[r²SCAN+rVV10] Sm3AgSiSe4S3 (space group P63): cell volume V (24 atoms) = 546.5 Å³
[r²SCAN+rVV10] LaScPtCoZn₄ (space group Amm2): cell volume V = 282.1 Å³, number of formula units Z = 2
[vdW-DF2] MnIrSn (space group F-43m): cell volume V (12 atoms) = 254.0 Å³
[r2SCAN] Hg3S2Se (space group R3): cell volume V (hexagonal axes) = 983.3 Å³, number of formula units Z = 6
[HSE12s] MgScCu₃Ag (space group R3m): cell volume V (hexagonal axes, Z = 3) = 291.5 Å³
[r²SCAN+rVV10] Cs₃Ba₂UTe₆ (space group C2/m): cell volume V (Z = 2) = 1078 Å³, volume per atom = 44.93 Å³
[PW91] SbAs2P (space group Pm): cell volume V = 99.61 Å³, number of formula units Z = 1, volume per atom = 24.90 Å³
[PBEsol] SrCaMg₄Bi₄ (space group P2/m): cell volume V (10 atoms) = 304.4 Å³, volume per atom = 30.44 Å³
[LDA] CdSn₇O₈ (space group Pmm2): cell volume V (Z = 1) = 266.7 Å³
[PET-OMAD-S (machine-learned potential)] Au₃Ge (space group Fm3̄m): cell volume V (16 atoms) = 278.5 Å³
[MACE-MPA-0 (machine-learned potential)] YPdInO₄ (space group I4mm): cell volume V (14 atoms) = 181.3 Å³
[PBEsol] BiSbGeO₅ (space group Cm): cell volume V = 458.6 Å³, number of atoms in the cell = 32, volume per atom = 14.33 Å³
[HSE06] RbCdIrBr5Cl (space group P1): cell volume V = 309.6 Å³, number of formula units Z = 1
[SCAN+rVV10] Mg₄SeTe₃ (space group Pmn2₁): cell volume V = 501.2 Å³, number of formula units Z = 2
[PBEsol] NaBiSTe (space group R3m): cell volume V (hexagonal axes, Z = 3) = 330.7 Å³
[r2SCAN] Sr3Au8Sn3 (space group Pnnm): cell volume V = 653.0 Å³, number of formula units Z = 2
[AM05] Ba₂SrGa₂ (space group P3̄m1): cell volume V (Z = 1) = 184.8 Å³, volume per atom = 36.95 Å³
[r²SCAN+rVV10] C₁₈H₁₇NO₂S (space group P2₁): cell volume V (Z = 2) = 728.5 Å³
[PET-OMat-S (machine-learned potential)] HfZrSe₄ (space group R3̄m): cell volume V (hexagonal axes) = 400.8 Å³, number of atoms in the cell = 18, volume per atom = 22.27 Å³
[MACE-MPA-0 (machine-learned potential)] Co₆Sn₅Al (space group Cmmm): cell volume V (Z = 2) = 350.4 Å³
[r2SCAN] LiZr₂Pd₂ (space group I4/mmm): cell volume V (Z = 2) = 175.3 Å³
[LDA] Sr₃BaS₄ (space group Cmmm): cell volume V = 436.8 Å³, number of formula units Z = 2
[LDA] Pb₂HfTiO₆ (space group P4/mmm): cell volume V = 127.1 Å³, number of formula units Z = 1, volume per atom = 12.71 Å³
[r2SCAN] Ti2CN4 (space group P-3m1): cell volume V = 73.38 Å³, number of formula units Z = 1